## LiRb₂Sb₂Y (space group Ibam)
r2SCAN+rVV10 results
Rb 4p PDOS per atom integrated over occupied states: 6.0
VBM-referenced center of mass of the occupied Rb 4p partial DOS: -11.93 eV
Y 4d PDOS per atom integrated over occupied states: 1.9
Sb 5s PDOS per atom integrated over occupied states: 1.6
VBM-referenced center of mass of the occupied Sb 5s partial DOS: -8.05 eV
Sb 5p PDOS per atom integrated over occupied states: 4.4

## InMg₂Pd₃Y₃ (space group Amm2)
r2SCAN meta-GGA results
remark: metallic, and in good metals electrons carry most of the heat
B/G ratio: 3.29
longitudinal sound velocity vL: 4.24 km/s
transverse elastic wave velocity vt: 1.97 km/s
average sound velocity: 2.22 km/s
θD: 237 K
κL,min: 0.59 W m-1 K-1